DFT results

formula & space group & theory & result \\
\hline
ZnMn$_{11}$O$_{16}$ & C222, No. 21 & r2SCAN+U & stiffness matrix element C$_{11}$ 207 GPa; stiffness matrix element C$_{12}$ 105 GPa; stiffness matrix element C$_{13}$ 154 GPa; stiffness matrix element C$_{22}$ 173 GPa; stiffness matrix element C$_{23}$ 111 GPa; stiffness matrix element C$_{33}$ 215 GPa \\
K3CaCe2O6 & C2/m & r2SCAN+U & stiffness matrix element C$_{11}$ 166 GPa; stiffness matrix element C$_{12}$ 59.6 GPa; stiffness matrix element C$_{13}$ 35.0 GPa; stiffness matrix element C$_{22}$ 166 GPa; stiffness matrix element C$_{23}$ 35.3 GPa; stiffness matrix element C$_{33}$ 118 GPa \\
Y$_{5}$Te & P4/mmm, No. 123 & r2SCAN & stiffness matrix element C$_{11}$ 92.9 GPa; stiffness matrix element C$_{12}$ 22.7 GPa; stiffness matrix element C$_{13}$ 38.7 GPa; stiffness matrix element C$_{33}$ 51.4 GPa; stiffness matrix element C$_{44}$ 37.8 GPa; stiffness matrix element C$_{66}$ 34.8 GPa \\
NaUI6 & C2 & r2SCAN+U & stiffness matrix element C$_{46}$ 0.8 GPa \\